Simulation summary

crystal  symmetry  system  functional  remark  result
alpha-quartz GeO2  P3121  interstitial H atom (H_i)  HSE06  the host may rearrange around H_i(-1)  (+/-) defect level above the top of the valence band 4.79 eV; (+/-) defect level below the bottom of the conduction band 0.68 eV
γ-TaON  -  N on the O site (N_O), site 4i at 0.36 0 0.79  HSE06  -  (3+/2+) defect level above the top of the valence band 0.49 eV; (3+/2+) defect level below the bottom of the conduction band 2.88 eV
monoclinic ZrO2  P21/c  N on O's site next to interstitial H  PBE0  -  (2+/0) defect level above the top of the valence band 2.12 eV; (0/2-) defect level above the top of the valence band 4.86 eV
ordered Mg0.4Cd0.6Se  I-4m2  Cd on the Se site (Cd_Se), site 2c at 0 0.5 0.25  HSE06  -  (2+/+) defect level above the top of the valence band 1.61 eV; (2+/+) defect level below the bottom of the conduction band 0.65 eV; (+/0) defect level above the top of the valence band 1.75 eV; (+/0) defect level below the bottom of the conduction band 0.50 eV